Computed values

formula; symmetry; functional; result
CsPrS2; R-3m; r2SCAN+rVV10; "S_vib(50 K) 24.4 J/(mol K); S_vib(100 K) 61.6 J/(mol K); S_vib(200 K) 117.6 J/(mol K); S_vib(298 K) 154.4 J/(mol K); S_vib(600 K) 222.4 J/(mol K); S_vib(1000 K) 272.8 J/(mol K)"
tetragonal ScAu2Zn4; P4_2/mnm, tetragonal; r2SCAN meta-GGA; "convex hull distance ΔE_hull 45 meV/atom; cohesion energy 2.76 eV atom⁻¹; density of states at the Fermi level 0.32 per eV per atom; bare Sommerfeld coefficient 5.32 mJ/(mol K²); D_calc 9.91 g cm⁻³; heat of formation with spin-orbit effects included -0.381 eV atom⁻¹"